DFT results

Within PBEsol+DMFT, orthorhombic IrMn3Hf4 in Pmmm, no. 47 is found to have a Sommerfeld coefficient of 24.344 mJ/(mol K²).
tetragonal NiRuNb2 in P4/mmm, no. 123 was studied in PBEsol+DMFT, where its Sommerfeld coefficient equals 10.344 mJ/(mol K²).
Within PBEsol+DMFT, tetragonal NiHfGe2 in P4/nmm, no. 129 is found to have a Sommerfeld coefficient of 5.356 mJ/(mol K²).
Within PBEsol+DMFT, orthorhombic Cr4BC in Fdd2, no. 43 is found to have a Sommerfeld coefficient of 14.466 mJ/(mol K²).
monoclinic Ag3Au2Pd4 in C2/m, no. 12 was studied in PBEsol+DMFT, where its Sommerfeld coefficient equals 4.959 mJ/(mol K²).
Within PBEsol+DMFT, hexagonal AlTi2N in P63/mmc, no. 194 (uniaxial strain ∥ [0001]: -1.6%) is found to have a Sommerfeld coefficient of 5.252 mJ/(mol K²). In the lab, unstrained AlTi2N (MAX phase, P63/mmc) shows a Sommerfeld coefficient of 5.92 mJ/(mol K²) (low-temperature heat capacity).
monoclinic PbRuLaSi in P21/m, no. 11 (uniaxial strain ∥ [010]: +2%, transverse dimensions constant) was studied in PBEsol+DMFT, where its Sommerfeld coefficient equals 3.884 mJ/(mol K²).
monoclinic Ni2V2Ba2AsP3 in C2, no. 5 was studied in PBEsol+DMFT, where its Sommerfeld coefficient equals 62.85 mJ/(mol K²).
Within PBEsol+DMFT, monoclinic Ni2SrK2S4 in C2/m, no. 12 is found to have a Sommerfeld coefficient of 39.798 mJ/(mol K²).
Within PBEsol+DMFT, rhombohedral Cu2Ni3(10-11) surface in R-3m, no. 166 (thickness t = 4.3 Å) is found to have a Sommerfeld coefficient of 134.40 mJ/(mol K²).
Within PBEsol+DMFT, hexagonal Co2Ru3Mo in P-6m2, no. 187 is found to have a Sommerfeld coefficient of 37.644 mJ/(mol K²).
monoclinic Ni7Pd3 in C2/m, no. 12 was studied in PBEsol+DMFT, where its Sommerfeld coefficient equals 230.0 mJ/(mol K²).
Within PBEsol+DMFT, Ni4Al3 in I4/mmm is found to have a Sommerfeld coefficient of 12.705 mJ/(mol K²).
monoclinic RhRu3La2Si2P2 in C2, no. 5 was studied in PBEsol+DMFT, where its Sommerfeld coefficient equals 7.92 mJ/(mol K²).
Within PBEsol+DMFT, trigonal TiSc2N3 in P-3m1, no. 164 is found to have a Sommerfeld coefficient of 3.276 mJ/(mol K²).
orthorhombic WV2Si6(001) surface in C222, no. 21 (thickness t = 6.4 Å) was studied in PBEsol+DMFT, where its Sommerfeld coefficient equals 34.263 mJ/(mol K²).